Calculated properties

crystal; symmetry; functional; result
InRbTe2; I4/mcm, no. 140; HSE06+D3; "volume of the unit cell (16 atoms) 539.4 Å³; volume per atom 33.71 Å³"
Br2ClCsGe; Cmc2_1, no. 36; r2SCAN+rVV10; "volume of the unit cell 682.6 Å³; number of formula units Z 4"
Ag2P; Fm-3m; r2SCAN-L; volume of the unit cell (12 atoms) 227.0 Å³
AlIn4N6Sc; P3m1, no. 156; DFT (LDA); "volume of the unit cell (12 atoms) 170.2 Å³; volume per atom 14.18 Å³"